First-principles data

[r²SCAN] Ti2Cu4Pb in Cmcm: cell volume V (Z = 4) = 461.4 Å³
[PBEsol] CoInAl2 in Cmcm: volume of the unit cell (16 atoms) = 251.3 Å³
[PET-OMat-S (machine-learned potential)] Sc3Co6CdIn2 in C2/m: volume of the unit cell (24 atoms) = 358.8 Å³, volume per atom = 14.95 Å³
[r²SCAN] Mg2AsSb3 in Cmc21: volume of the unit cell = 781.0 Å³, number of atoms in the cell = 24, volume per atom = 32.54 Å³
[r2SCAN+rVV10] YBi3 in Pmm2: conventional cell volume = 131.2 Å³, number of formula units Z = 1, volume per atom = 32.79 Å³
[r²SCAN] Ir7B3 in P63mc: unit cell volume = 242.2 Å³, number of atoms in the cell = 20, volume per atom = 12.11 Å³
[PBEsol] SrAl2Si2 in P-3m1: cell volume = 111.1 Å³, number of formula units Z = 1
[r2SCAN+rVV10] BaCo2P2 in I4/mmm: unit cell volume = 176.2 Å³, number of formula units Z = 2
[r²SCAN] Rb2PdF5 in P4/mmm: unit cell volume = 154.3 Å³, number of atoms in the cell = 8
[SevenNet-0 (machine-learned potential)] Ba4RhAsBrCl in P2/m: volume of the conventional unit cell (8 atoms) = 294.0 Å³
[optPBE-vdW] HfPd3 in Pm-3m: volume of the conventional unit cell (Z = 1) = 64.93 Å³
[r2SCAN+rVV10] FePSe4 in C2/m: unit cell volume (Z = 2) = 244.8 Å³
[r2SCAN+D4] La4Rh2Br3 in P-3m1: unit cell volume (Z = 1) = 274.0 Å³
[r²SCAN] NiTiO3 in R3c: unit cell volume (hexagonal axes) = 299.7 Å³, number of atoms in the cell = 30, volume per atom = 9.990 Å³
[B3LYP] KCd11(CN2)12 in C2/m: volume of the unit cell (Z = 2) = 1349 Å³
[r²SCAN] Ba2AgAu4Ga3 in P-4m2: unit cell volume = 233.1 Å³, number of atoms in the cell = 10, volume per atom = 23.31 Å³
[PBEsol] Fe2CoPtNi2 in P4mm: unit-cell volume = 69.71 Å³, number of formula units Z = 1, volume per atom = 11.62 Å³
[PBE] ZnMnSe2 in P3m1: volume of the conventional unit cell = 198.6 Å³, number of atoms in the cell = 8
[r2SCAN+rVV10] Ra2RuH6 in Fm-3m: unit cell volume = 551.9 Å³, number of formula units Z = 4
[r²SCAN] MgBe5SiC4 in R3m: cell volume V (hexagonal axes) = 273.6 Å³, number of atoms in the cell = 33, volume per atom = 8.290 Å³
[r2SCAN+rVV10] Cu5InTe4 in P-1: cell volume (40 atoms) = 924.8 Å³
[MACE-MPA-0 (machine-learned potential)] Mg2SnSiAs4 in I-4: unit cell volume = 418.1 Å³, number of formula units Z = 2
[r²SCAN] Sn2Ni4SeS5 in Cm: cell volume V = 418.0 Å³, number of atoms in the cell = 24
[HSE06] Ca3Ta2O3S4 in P63: cell volume V = 449.3 Å³, number of atoms in the cell = 24